Calculated properties

rhombohedral RbTmS$_{2}$(0001) covered by cubic CaF$_{2}$(111)
functional: r2SCAN+rVV10 with HSE06 band edges
remark: 4f levels left out
valence band discontinuity ΔE$_{v}$ (positive if higher in CaF$_{2}$): -6.97 eV
conduction band discontinuity ΔE$_{c}$ (positive if higher in CaF$_{2}$): -0.664 eV

hexagonal Nb$_{4}$SnB$_{2}$As (P$\bar{6}$m2, no. 187)
functional: r2SCAN meta-GGA
single-crystal elastic constant C11: 287 GPa
single-crystal elastic constant C12: 102 GPa
single-crystal elastic constant C13: 126 GPa
single-crystal elastic constant C33: 308 GPa
single-crystal elastic constant C44: 148 GPa